Computed values

LaSn (No. 65) | DFT-r2SCAN | field gradient Vzz (La) 6.00 ×10²¹ V/m² | field gradient's asymmetry (La) 0.88 | quadrupole coupling size (La) 29.9 MHz | highest NQR line (La) 5.87 MHz | field gradient Vzz (Sn) -20.5 ×10²¹ V/m² | field gradient's asymmetry (Sn) 0.28
C14H10CdN12S2 (No. 15) | r2SCAN+rVV10 | field gradient Vzz (Cd) -3.06 ×10²¹ V/m² | field gradient's asymmetry (Cd) 0.88 | field gradient Vzz (S) 20.9 ×10²¹ V/m² | field gradient's asymmetry (S) 0.22 | quadrupole coupling size (S) 35.1 MHz | highest NQR line (S) 17.7 MHz
Tl3Pr3HfS8 (No. 166) | r2SCAN+rVV10 | field gradient Vzz (Tl) -7.87 ×10²¹ V/m² | field gradient's asymmetry (Tl) 0.29
La4PTe3 (No. 166) | r2SCAN+rVV10 | field gradient Vzz (P) 0.37 ×10²¹ V/m² | field gradient's asymmetry (P) 0.00